1. Pu₂LiCs₃Se₆ (C2/m): r2SCAN+rVV10 electron mass (along a) 4.2 m_e, electron mass (along b) 5.0 m_e